r2SCAN run on In₂Ti₃Hf₃ in #47 finished: mean atoms-in-molecules (AIM) basin volume for Hf = 20.4 Å^3, mean atoms-in-molecules (AIM) basin volume for Ti = 15.0 Å^3, mean atoms-in-molecules (AIM) basin volume for In = 26.8 Å^3
r2SCAN run on InAgY₃ in #63 finished: mean atoms-in-molecules (AIM) basin volume for Y = 20.9 Å^3, mean atoms-in-molecules (AIM) basin volume for Ag = 32.2 Å^3, mean atoms-in-molecules (AIM) basin volume for In = 37.9 Å^3
r2SCAN+rVV10 run on AuBaTe₂ in #122 finished: mean atoms-in-molecules (AIM) basin volume for Ba = 29.0 Å^3, mean atoms-in-molecules (AIM) basin volume for Au = 26.3 Å^3, mean atoms-in-molecules (AIM) basin volume for Te = 37.6 Å^3
r2SCAN+rVV10 run on InAg₂TlTe₄ in #82 finished: mean atoms-in-molecules (AIM) basin volume for Tl = 30.0 Å^3, mean atoms-in-molecules (AIM) basin volume for Ag = 25.6 Å^3, mean atoms-in-molecules (AIM) basin volume for In = 25.0 Å^3, mean atoms-in-molecules (AIM) basin volume for Te = 41.4 Å^3